Simulation summary

Formula	Space group	Method	Remark	Result
Li8Ta2O9	P-1, triclinic	r²SCAN	-	unit cell volume 719.7 Å³; number of atoms in the cell 76
PbLaNaSeTe2	Cmcm, orthorhombic	PET-OMAD-S (machine-learned potential)	-	unit cell volume (Z = 4) 721.3 Å³
K3Ta2SbO9	P-3m1, trigonal	r²SCAN	-	unit cell volume (Z = 1) 189.0 Å³
GaB6As5Sb2	R3m	PET-MAD-S 1.6 (machine-learned potential)	-	unit cell volume (hexagonal axes, Z = 3) 678.5 Å³
ordered Ta0.5Nb1.5O5	Pm, monoclinic	PBE	-	unit cell volume (14 atoms) 248.2 Å³; volume per atom 17.73 Å³
TlYS2	R-3m, rhombohedral	r2SCAN+rVV10	-	unit cell volume (hexagonal axes, 12 atoms) 309.1 Å³
magnesium niobate	C2/m, monoclinic	PBEsol	-	unit cell volume (Z = 2) 221.8 Å³
ordered ZnSe0.2Te0.8	I-4, tetragonal	Stillinger-Weber (force field)	-	unit cell volume (20 atoms) 543.3 Å³
K3LiSi4	Pnma, orthorhombic	r²SCAN	-	unit cell volume 911.0 Å³; number of formula units Z 4
YAgGa	C2/m, monoclinic	SevenNet-0 (machine-learned potential)	-	unit cell volume (Z = 4) 258.3 Å³; volume per atom 21.52 Å³
Zr3Fe8In	R3m, rhombohedral	r²SCAN	-	unit cell volume (hexagonal axes, 36 atoms) 531.7 Å³
chalcopyrite AgFeSe2	I-42d, tetragonal	LDA	-	unit cell volume 344.0 Å³; number of atoms in the cell 16
CsKTe	Pbca, orthorhombic	r²SCAN	-	unit cell volume 1088 Å³; number of formula units Z 8; volume per atom 45.33 Å³
Ba3Cu	P4/mmm, tetragonal	r²SCAN	-	unit cell volume (Z = 1) 185.2 Å³
Cu15O12(AsO4)2	P1, triclinic	r²SCAN	-	unit cell volume 417.4 Å³; number of formula units Z 1
TiAu3	I4/mmm, tetragonal	EAM (force field)	doubtful: it relaxed to a cell whose proportions differ from the given one's by over 8%	unit cell volume 140.1 Å³; number of atoms in the cell 8